Calculations on IrRhSr2Zn6 (R-3m) with r2SCAN yield a main component V_zz of the EFG tensor at Sr of 0.06 ×10²¹ V/m², a Sr NQCC (absolute value) of 0.417 MHz, a max. NQR freq. (Sr) of 0.070 MHz, a main component V_zz of the EFG tensor at Rh of 2.12 ×10²¹ V/m² and an EFG asymmetry (Rh) of 0.00. With r2SCAN, we obtain for FeTa3 (Pm-3n) a main component V_zz of the EFG tensor at Ta of 30.5 ×10²¹ V/m², an EFG asymmetry (Ta) of 0.02, a Ta NQCC (absolute value) of 2335 MHz, a max. NQR freq. (Ta) of 500 MHz and a main component V_zz of the EFG tensor at Fe of 0.00 ×10²¹ V/m². Calculations on BaLaCuRuO6 (I-4) with r²SCAN+U yield a main component V_zz of the EFG tensor at Ba of -3.80 ×10²¹ V/m², an EFG asymmetry (Ba) of 0.00, a Ba NQCC (absolute value) of 21.7 MHz, a max. NQR freq. (Ba) of 10.8 MHz, a main component V_zz of the EFG tensor at La of -13.6 ×10²¹ V/m² and an EFG asymmetry (La) of 0.00. With r2SCAN, we obtain for AuNb3Zn (P213) a main component V_zz of the EFG tensor at Nb of -5.47 ×10²¹ V/m², an EFG asymmetry (Nb) of 0.84, a Nb NQCC (absolute value) of 42.4 MHz, a max. NQR freq. (Nb) of 6.64 MHz, a main component V_zz of the EFG tensor at Zn of -1.86 ×10²¹ V/m² and an EFG asymmetry (Zn) of 0.00. With r2SCAN, we obtain for BaCrMg2N4 (Pmn21) a main component V_zz of the EFG tensor at Ba of -9.57 ×10²¹ V/m², an EFG asymmetry (Ba) of 0.99, a Ba NQCC (absolute value) of 54.6 MHz, a max. NQR freq. (Ba) of 31.5 MHz, a main component V_zz of the EFG tensor at Mg of 1.52 ×10²¹ V/m² and an EFG asymmetry (Mg) of 0.71. With r²SCAN+rVV10, we obtain for BaCl9Cs3Hg2 (P-3m1) a main component V_zz of the EFG tensor at Ba of -6.21 ×10²¹ V/m², an EFG asymmetry (Ba) of 0.00, a Ba NQCC (absolute value) of 35.4 MHz and a max. NQR freq. (Ba) of 17.7 MHz. With r2SCAN, we obtain for C3TiZr2 (P-3m1) a main component V_zz of the EFG tensor at Zr of 0.41 ×10²¹ V/m², an EFG asymmetry (Zr) of 0.00, a Zr NQCC (absolute value) of 1.72 MHz, a max. NQR freq. (Zr) of 0.517 MHz, a main component V_zz of the EFG tensor at Ti of -0.39 ×10²¹ V/m² and an EFG asymmetry (Ti) of 0.00. With r²SCAN+rVV10, we obtain for InSn2Bi (I-42d) a main component V_zz of the EFG tensor at Bi of 1.85 ×10²¹ V/m², an EFG asymmetry (Bi) of 0.00, a Bi NQCC (absolute value) of 18.8 MHz and a max. NQR freq. (Bi) of 3.14 MHz. With r2SCAN, we obtain for F8PtRb2 (C2/m) a main component V_zz of the EFG tensor at Rb of -3.73 ×10²¹ V/m², an EFG asymmetry (Rb) of 0.65, a Rb NQCC (absolute value) of 12.1 MHz and a max. NQR freq. (Rb) of 6.44 MHz. Calculations on CeFeSiN (P4/nmm) with r2SCAN yield a main component V_zz of the EFG tensor at Fe of -2.49 ×10²¹ V/m², an EFG asymmetry (Fe) of 0.00, a main component V_zz of the EFG tensor at Si of -0.36 ×10²¹ V/m², an EFG asymmetry (Si) of 0.00, a main component V_zz of the EFG tensor at N of 0.15 ×10²¹ V/m² and an EFG asymmetry (N) of 0.00. Calculations on Ge2HoMn2 (I4/mmm) with r2SCAN yield a main component V_zz of the EFG tensor at Mn of -0.20 ×10²¹ V/m², an EFG asymmetry (Mn) of 0.27, a Mn NQCC (absolute value) of 1.57 MHz, a max. NQR freq. (Mn) of 0.465 MHz, a main component V_zz of the EFG tensor at Ge of 8.87 ×10²¹ V/m² and an EFG asymmetry (Ge) of 0.00. With r2SCAN, we obtain for Nb12InGa3 (Pmmm) a main component V_zz of the EFG tensor at In of -1.70 ×10²¹ V/m², an EFG asymmetry (In) of 0.77, an In NQCC (absolute value) of 31.7 MHz and a max. NQR freq. (In) of 5.02 MHz. With r²SCAN+rVV10, we obtain for C9H5ClFNO2S (P21/c) a main component V_zz of the EFG tensor at N of -9.79 ×10²¹ V/m², an EFG asymmetry (N) of 0.32, a N NQCC (absolute value) of 4.84 MHz, a max. NQR freq. (N) of 4.01 MHz, a main component V_zz of the EFG tensor at S of 6.88 ×10²¹ V/m² and an EFG asymmetry (S) of 0.04. With r²SCAN+rVV10, we obtain for Bi2Pt2Sn (P21/m) a main component V_zz of the EFG tensor at Sn of 16.3 ×10²¹ V/m² and an EFG asymmetry (Sn) of 0.16. With r2SCAN, we obtain for BiFO3S (P21/m) a main component V_zz of the EFG tensor at Bi of -21.2 ×10²¹ V/m², an EFG asymmetry (Bi) of 0.12, a Bi NQCC (absolute value) of 216 MHz, a max. NQR freq. (Bi) of 36.0 MHz, a main component V_zz of the EFG tensor at S of -21.5 ×10²¹ V/m² and an EFG asymmetry (S) of 0.09. Calculations on Ga2MgO6Te (C2/c) with r2SCAN yield a main component V_zz of the EFG tensor at Mg of 1.43 ×10²¹ V/m², an EFG asymmetry (Mg) of 0.60, a Mg NQCC (absolute value) of 6.86 MHz, a max. NQR freq. (Mg) of 1.94 MHz, a main component V_zz of the EFG tensor at Ga of 4.70 ×10²¹ V/m² and an EFG asymmetry (Ga) of 0.65. Calculations on Ca2N3Ru (Cmce) with r2SCAN yield a main component V_zz of the EFG tensor at Ru of 5.44 ×10²¹ V/m², an EFG asymmetry (Ru) of 0.31, a Ru NQCC (absolute value) of 60.5 MHz and a max. NQR freq. (Ru) of 17.8 MHz. Calculations on AlGa4Hf (P21/m) with r2SCAN yield a main component V_zz of the EFG tensor at Hf of -4.91 ×10²¹ V/m², an EFG asymmetry (Hf) of 0.63, a Hf NQCC (absolute value) of 400 MHz, a max. NQR freq. (Hf) of 82.2 MHz, a main component V_zz of the EFG tensor at Al of 2.81 ×10²¹ V/m² and an EFG asymmetry (Al) of 0.97. Calculations on RuSiTb (Pnma) with r2SCAN yield a main component V_zz of the EFG tensor at Ru of 7.62 ×10²¹ V/m², an EFG asymmetry (Ru) of 0.12, a Ru NQCC (absolute value) of 84.7 MHz, a max. NQR freq. (Ru) of 25.4 MHz, a main component V_zz of the EFG tensor at Si of 2.14 ×10²¹ V/m² and an EFG asymmetry (Si) of 0.63. Calculations on CoGa4Rh5 (P4/mmm) with r2SCAN yield a main component V_zz of the EFG tensor at Co of -7.36 ×10²¹ V/m², an EFG asymmetry (Co) of 0.00, a Co NQCC (absolute value) of 74.8 MHz and a max. NQR freq. (Co) of 16.0 MHz. Calculations on BN2Zr4 (Cmcm) with r2SCAN yield a main component V_zz of the EFG tensor at B of -0.68 ×10²¹ V/m², an EFG asymmetry (B) of 0.90, a B NQCC (absolute value) of 0.669 MHz, a max. NQR freq. (B) of 0.377 MHz, a main component V_zz of the EFG tensor at N of -0.79 ×10²¹ V/m² and an EFG asymmetry (N) of 0.28. Calculations on BrI2Rb3 (P-3m1) with r²SCAN+rVV10 yield a main component V_zz of the EFG tensor at I of 1.66 ×10²¹ V/m², an EFG asymmetry (I) of 0.00, an I NQCC (absolute value) of 27.7 MHz, a max. NQR freq. (I) of 8.30 MHz, a main component V_zz of the EFG tensor at Br of -1.73 ×10²¹ V/m² and an EFG asymmetry (Br) of 0.00. Calculations on BaLaGe (Cmcm) with r2SCAN yield a main component V_zz of the EFG tensor at La of 28.2 ×10²¹ V/m², an EFG asymmetry (La) of 0.19 and a La NQCC (absolute value) of 140 MHz. Calculations on AgCo3La3 (P63/m) with r2SCAN yield a main component V_zz of the EFG tensor at La of 11.5 ×10²¹ V/m², an EFG asymmetry (La) of 0.28, a La NQCC (absolute value) of 57.3 MHz, a max. NQR freq. (La) of 12.2 MHz, a main component V_zz of the EFG tensor at Co of 1.58 ×10²¹ V/m² and an EFG asymmetry (Co) of 0.87.